formula	symmetry	functional	result
Mg3Sc6O	R-3m, #166	r²SCAN	formation energy relative to the convex hull 82 meV per atom; cohesion energy 3.81 eV per atom; DOS at the Fermi level 0.85 per eV per atom; bare linear specific-heat coefficient γ_b 20.1 mJ/(mol K²); ρ_calc 2.79 g/cm³
TiAu3Te4	P-43m, #215	r2SCAN+rVV10	formation energy relative to the convex hull 60 meV per atom; cohesion energy 3.59 eV per atom; DOS at the Fermi level 0.60 per eV per atom; bare linear specific-heat coefficient γ_b 11.28 mJ/(mol K²); ρ_calc 8.26 g/cm³; E_form (SOC) -0.295 eV per atom